First-principles data

half-Heusler MgPtSb was studied in PET-OMat-S (machine-learned potential), where its volume of the conventional unit cell equals 257.0 Å³ and its number of atoms in the cell equals 12.

rutile-type ZrO2 [P42/mnm] was studied in DFT (PBEsol), where its unit-cell volume (6 atoms) equals 76.26 Å³.

BeZnTe2 [P-4m2] was studied in r2SCAN meta-GGA, where its unit cell volume equals 102.2 Å³ and its number of atoms in the cell equals 4.

Within DFT (PBEsol), CoPd4Ga5 [P4/mmm] is found to have a unit cell volume of 138.1 Å³, a number of atoms in the cell of 10 and a volume per atom of 13.81 Å³.

Ta3Nb2Al6 [Cmmm] was studied in r2SCAN meta-GGA, where its unit-cell volume equals 362.6 Å³ and its number of formula units Z equals 2.

La4Pt6ZnHgSn8 [I-42m] was studied in r2SCAN meta-GGA, where its cell volume V (40 atoms) equals 925.0 Å³.

Ba2OsGaO6 [Fm-3m] was studied in MACE-MPA-0 (machine-learned potential) (remark: not the ground state), where its volume of the conventional unit cell (Z = 4) equals 534.7 Å³.

Within r2SCAN meta-GGA, ordered Sc0.5Ga0.5N [P4/mmm] is found to have a unit cell volume of 42.09 Å³, a number of atoms in the cell of 4 and a volume per atom of 10.52 Å³.

Within r²SCAN+rVV10, GeSe [R-3m] is found to have a unit cell volume (hexagonal axes, Z = 6) of 284.8 Å³.

RaLa2Al2O7 [I4/mmm] was studied in HSE06 hybrid DFT, where its unit cell volume equals 303.1 Å³, its number of atoms in the cell equals 24 and its volume per atom equals 12.63 Å³.

Hf2Zr6C5O4 [C2/m] was studied in r2SCAN meta-GGA, where its cell volume V (Z = 2) equals 442.0 Å³.

CoNiGe2Si2 [R3m] was studied in DFT (PBEsol), where its volume of the unit cell (hexagonal axes, Z = 3) equals 246.7 Å³.